When tetragonal Cu9Al7Te16 in P-4 is calculated with r2SCAN, the cell volume is 867.5 Å³, the number of atoms in the cell is 32 and the volume per atom is 27.11 Å³.
When monoclinic C4H12F6N2Si in C2/c is calculated with r2SCAN+rVV10, the cell volume is 830.0 Å³ and the number of atoms in the cell is 100.
When NbMoSe4 in R3m is calculated with rev-vdW-DF2, the cell volume (hexagonal axes, 36 atoms) is 759.4 Å³.
We ran r2SCAN on La2AuGe in P4/mmm and found that its cell volume is 106.8 Å³ and its number of formula units Z is 1.
We ran BLYP on orthorhombic CePt in Cmcm and found that its cell volume is 204.6 Å³ and its number of formula units Z is 4.
We ran r2SCAN on sanmartinite (ZnWO4) and found that its cell volume is 131.3 Å³ and its number of formula units Z is 2.
We ran r2SCAN on cristobalite-type BPO4 in I-4 and found that its cell volume (Z = 2) is 126.3 Å³ and its volume per atom is 10.53 Å³.
When hexagonal BN in P6_3/mmc is calculated with r2SCAN, the cell volume (Z = 2) is 37.28 Å³.
We ran r2SCAN on trigonal Zr5O3 in P-3c1 and found that its cell volume (48 atoms) is 717.1 Å³.
We ran GFN1-xTB (tight binding) on orthorhombic Al4As3Sb in Amm2 and found that its cell volume (16 atoms) is 361.3 Å³ and its volume per atom is 22.58 Å³.
We ran r2SCAN on BaMgAu in P-6m2 and found that its cell volume (Z = 1) is 94.50 Å³ and its volume per atom is 31.50 Å³.
When cubic RbAgMnF6 in F-43m is calculated with r2SCAN+U, the cell volume (Z = 4) is 589.7 Å³.
When monoclinic Li2GaAlO4 in P2_1 is calculated with r2SCAN+rVV10, the cell volume is 164.3 Å³ and the number of formula units Z is 2.
We ran HSE06 on tetragonal TiVC in I-42d and found that its cell volume (24 atoms) is 281.8 Å³.
When trigonal Mn4Nb2O9 in P-3c1 is calculated with PBE0, the cell volume (Z = 2) is 349.2 Å³.
We ran PBE on tetragonal LuAgOS in I-4m2 and found that its cell volume (16 atoms) is 283.0 Å³.